Pt2MgCa2 in Immm
functional: DFT (r2SCAN)
lowest formation energy of an A_B + B_A antisite defect pair: 1.09 eV